Simulation summary

| Formula | Functional | Remark | Valence-band edge of the bottom layer above that of the top layer [eV] |
|---|---|---|---|
| WTeSe/HfSe₂ vdW heterojunction | r2SCAN+rVV10 with HSE06 band edges | this method failed a lab check: barrier for holes | -0.453 |
| HfSeS on PdS2 | r2SCAN+rVV10 with HSE06 band edges | this method failed a lab check: barrier for holes | -0.0926 |
| LaOCl/BiClTe vdW heterojunction | r2SCAN+rVV10 with HSE06 band edges | this method failed a lab check: barrier for holes | 2.11 |
| PbO/TiNBr vdW heterojunction | r2SCAN+rVV10 with HSE06 band edges | unreliable, as it has next to no gap; this method failed a lab check: barrier for holes | -0.678 |
| SrFI on MoSi2N4 | r2SCAN+rVV10 with HSE06 band edges | this method failed a lab check: barrier for holes | 1.23 |
| GaS/WSeS vdW heterojunction | r2SCAN+rVV10 with HSE06 band edges | this method failed a lab check: barrier for holes | 0.917 |
| PtS₂/PtTeS vdW heterojunction | r2SCAN+rVV10 with HSE06 band edges | this method failed a lab check: barrier for holes | 0.469 |
| GaGeTe on SnSe2 | r2SCAN+rVV10 with HSE06 band edges | unreliable, as it has next to no gap; this method failed a lab check: barrier for holes | -1.048 |
| PtSTe/ZrS₂ vdW heterojunction | r2SCAN+rVV10 with HSE06 band edges | unreliable, as it has next to no gap; this method failed a lab check: barrier for holes | -1.725 |
| WTe₂/WSSe vdW heterojunction | r2SCAN+rVV10 with HSE06 band edges | this method failed a lab check: barrier for holes | -0.507 |